NdCoGe (neodymium cobalt germanide) (P4/nmm, #129)
functional: r²SCAN
net moment without 4f moments: 0.00 μB per formula unit

Cs2PmUSe4 (cesium promethium uranium selenide) (P2/m, #10)
functional: r2SCAN+rVV10
remark: 4f levels left out
net moment without 4f moments: 3 μB per formula unit
magnetisation without 4f moments: 0.13 T
spin polarisation at Fermi level percent without 4f moments: 98

CsTmMnTe3 (cesium thulium manganese telluride) (Cmcm, #63)
functional: r2SCAN+rVV10
net moment without 4f moments: 0.00 μB per formula unit

Sm2Mo2O7 (I41/a)
functional: r2SCAN+U
net moment without 4f moments: 4 μB per formula unit
magnetisation without 4f moments: 0.33 T

ErGa (Cmcm)
functional: r²SCAN
net moment without 4f moments: 0.22 μB per formula unit
magnetisation without 4f moments: 0.057 T
spin polarisation at Fermi level percent without 4f moments: 35

Ba2DyUO6 (I4/m)
functional: r2SCAN+U
net moment without 4f moments: 0.00 μB per formula unit